{"compound": "barium tungstate (BaWO4)", "space_group": "Cmcm", "method": "r2SCAN", "nearest neighbours (W–O) [Å]": 1.80, "nearest neighbours (Ba–O) [Å]": 2.66}
{"compound": "PbYAgS3", "space_group": "C2/m", "method": "r2SCAN", "nearest neighbours (Ag–S) [Å]": 2.53, "nearest neighbours (Y–S) [Å]": 2.74, "nearest neighbours (Pb–S) [Å]": 2.99}
{"compound": "NaLaScNbO6", "space_group": "C2/m", "method": "r2SCAN", "nearest neighbours (Nb–O) [Å]": 1.88, "nearest neighbours (Sc–O) [Å]": 2.08, "nearest neighbours (La–O) [Å]": 2.47, "nearest neighbours (Na–O) [Å]": 2.53}
{"compound": "K5TlCl6", "space_group": "C2/m", "method": "r²SCAN+rVV10", "nearest neighbours (K–Cl) [Å]": 3.08, "nearest neighbours (Tl–Cl) [Å]": 3.18}
{"compound": "LaNi3PdGa", "space_group": "P2/m", "method": "r2SCAN", "nearest neighbours (Ni–Ni) [Å]": 2.43, "nearest neighbours (Ni–Ga) [Å]": 2.45, "nearest neighbours (Pd–Ga) [Å]": 2.60, "nearest neighbours (La–Ni) [Å]": 2.90}
{"compound": "Hf2Ga", "space_group": "I4/mcm", "method": "r2SCAN", "nearest neighbours (Ga–Ga) [Å]": 2.63, "nearest neighbours (Hf–Ga) [Å]": 2.85}
{"compound": "LaAg3Au", "space_group": "P2_1/m", "method": "r2SCAN", "nearest neighbours (Ag–Au) [Å]": 2.77, "nearest neighbours (Ag–Ag) [Å]": 2.78, "nearest neighbours (La–Au) [Å]": 3.16}
{"compound": "Zr5Sn2Ge2", "space_group": "Cmce", "method": "r2SCAN", "nearest neighbours (Ge–Ge) [Å]": 2.70, "nearest neighbours (Zr–Ge) [Å]": 2.76, "nearest neighbours (Zr–Sn) [Å]": 2.93}
{"compound": "YNi2IrB", "space_group": "P4/mmm", "method": "r2SCAN", "nearest neighbours (Ni–B) [Å]": 2.03, "nearest neighbours (Ir–B) [Å]": 2.06, "nearest neighbours (Y–Ir) [Å]": 2.87}
{"compound": "BaZn2Ge2", "space_group": "I4/mmm", "method": "r2SCAN", "nearest neighbours (Zn–Zn) [Å]": 2.58, "nearest neighbours (Zn–Ge) [Å]": 2.65, "nearest neighbours (Ba–Zn) [Å]": 3.45}
{"compound": "Ca5Ga2Sb6", "space_group": "Pbam", "method": "r²SCAN+rVV10", "nearest neighbours (Ga–Sb) [Å]": 2.68, "nearest neighbours (Ca–Sb) [Å]": 3.14}
{"compound": "MgTi2S4", "space_group": "C2/m", "method": "r2SCAN", "nearest neighbours (Ti–S) [Å]": 2.42, "nearest neighbours (Mg–S) [Å]": 2.57}
{"compound": "Na2CdGeSe4", "space_group": "C2", "method": "r²SCAN+rVV10", "nearest neighbours (Ge–Se) [Å]": 2.35, "nearest neighbours (Cd–Se) [Å]": 2.62, "nearest neighbours (Na–Se) [Å]": 2.78}
{"compound": "BaSr2AlO4F", "space_group": "I4/mcm", "method": "r2SCAN", "nearest neighbours (Al–O) [Å]": 1.78, "nearest neighbours (Sr–O) [Å]": 2.50, "nearest neighbours (Sr–F) [Å]": 2.57, "nearest neighbours (Ba–F) [Å]": 2.80}
{"compound": "CeRu3Si2", "space_group": "P6/mmm", "method": "r2SCAN", "nearest neighbours (Ru–Si) [Å]": 2.39, "nearest neighbours (Ce–Si) [Å]": 3.29}
{"compound": "Ba2NiRhSn4", "space_group": "Amm2", "method": "r2SCAN", "nearest neighbours (Ni–Sn) [Å]": 2.67, "nearest neighbours (Rh–Sn) [Å]": 2.73, "nearest neighbours (Ba–Rh) [Å]": 3.46, "nearest neighbours (Ba–Ni) [Å]": 3.47}